First-principles data

* AsScTi₂ (No. 63), at the lattice parameters of ScZr₂As: HSE06 hybrid DFT D(E) averaged from about 0.2 eV below to about 0.2 eV above EF 0.793 states/eV per atom
* Mg₃Si₂Y₂ (No. 12): DFT-LDA D(E) averaged from about 0.2 eV below to about 0.2 eV above EF 0.541 states/eV per atom
* MoSiTa (No. 62), (100) facet, film thickness 10.2 Å: r2SCAN meta-GGA D(E) averaged from about 0.2 eV below to about 0.2 eV above EF 0.618 states/eV per atom
* As₄BiLa₅ (No. 139), -2% [110] uniaxial strain: AM05 D(E) averaged from about 0.2 eV below to about 0.2 eV above EF 0.104 states/eV per atom
* SSc₂Te (No. 194), under biaxial strain of -2.4% in the (0001) plane: DFT-LDA D(E) averaged from about 0.2 eV below to about 0.2 eV above EF 0.269 states/eV per atom, strain energy Es 11.98 meV/atom, mean biaxial stress (tension positive) -3.948 GPa
* Sc4In2O (I4/mmm), (001) surface, 15.1 Å film: r2SCAN+D3(BJ)-ATM D(E) averaged from about 0.2 eV below to about 0.2 eV above EF 0.479 states/eV per atom
* In₃Mn₂Ni (No. 123): BLYP D(E) averaged from about 0.2 eV below to about 0.2 eV above EF 0.632 states/eV per atom, DOS spin polarization near EF -16.19 %, largest local magnetic moment (spin contribution) 3.070 μ_B
* AuMgSi₂Sr (No. 119): HSE06 hybrid DFT D(E) averaged from about 0.2 eV below to about 0.2 eV above EF 0.180 states/eV per atom
* Sc5Ir4Pd (P4/mmm): optB86b-vdW D(E) averaged from about 0.2 eV below to about 0.2 eV above EF 0.310 states/eV per atom
* CoNi₃Sc₄ (No. 123): r2SCAN meta-GGA D(E) averaged from about 0.2 eV below to about 0.2 eV above EF 0.553 states/eV per atom, DOS spin polarization near EF 3.88 %, largest local magnetic moment (spin contribution) 1.321 μ_B
* NbRh (No. 123), +1.6% (100) biaxial strain, out-of-plane dimension fixed: SCAN D(E) averaged from about 0.2 eV below to about 0.2 eV above EF 0.802 states/eV per atom, average electron speed at the Fermi level 6.225 10⁵ m/s, strain energy Es 13.39 meV/atom, mean biaxial stress (tension positive) 9.301 GPa
* NbW (No. 65), (010) facet, film thickness 11.3 Å: DFT (PBEsol) D(E) averaged from about 0.2 eV below to about 0.2 eV above EF 0.806 states/eV per atom
* CrRh₂ (No. 63): DFT-LDA D(E) averaged from about 0.2 eV below to about 0.2 eV above EF 0.895 states/eV per atom
* Co₃RhTi₄ (No. 123), at the lattice parameters of Sc₄RhCo₃: TASK (remark: doubtful) D(E) averaged from about 0.2 eV below to about 0.2 eV above EF 0.756 states/eV per atom, DOS spin polarization near EF 5.82 %, largest local magnetic moment (spin contribution) 1.876 μ_B
* WCuAl (Fmmm): optPBE-vdW D(E) averaged from about 0.2 eV below to about 0.2 eV above EF 0.461 states/eV per atom
* Hf₄N (No. 65): SCAN+rVV10 D(E) averaged from about 0.2 eV below to about 0.2 eV above EF 0.434 states/eV per atom
* BaO₆RhSi (No. 149): LAK D(E) averaged from about 0.2 eV below to about 0.2 eV above EF 0.189 states/eV per atom, DOS spin polarization near EF 58.05 %, largest local magnetic moment (spin contribution) 1.367 μ_B
* Ba₃Pb₂Si₂ (No. 71): N12 D(E) averaged from about 0.2 eV below to about 0.2 eV above EF 0.807 states/eV per atom
* Hf₄N₄Nb (No. 87), (001) facet, film thickness 6.8 Å: HSE06 hybrid DFT D(E) averaged from about 0.2 eV below to about 0.2 eV above EF 0.356 states/eV per atom
* BaMgZn₂ (No. 225): optB88-vdW D(E) averaged from about 0.2 eV below to about 0.2 eV above EF 0.640 states/eV per atom, average electron speed at the Fermi level 4.077 10⁵ m/s
* Zr2Ti2CN3 (R3m), +2.4% uniaxial strain along [0001]: r2SCAN meta-GGA D(E) averaged from about 0.2 eV below to about 0.2 eV above EF 0.341 states/eV per atom, strain energy Es 7.559 meV/atom, uniaxial stress (+ tensile, − compressive) 9.400 GPa
* CoRu₅W₂ (No. 38): HSEsol+SOC D(E) averaged from about 0.2 eV below to about 0.2 eV above EF 0.545 states/eV per atom
* CSnTi₂ MAX phase: vdW-DF-cx D(E) averaged from about 0.2 eV below to about 0.2 eV above EF 0.469 states/eV per atom
* AgLaSe (No. 129): MS2 D(E) averaged from about 0.2 eV below to about 0.2 eV above EF 0.191 states/eV per atom